First-principles data

Formula & Space group & Functional & Volume [Å³/atom] \\
\hline
Ti14Nb5O4N17 & P3m1 & r2SCAN & 10.2 \\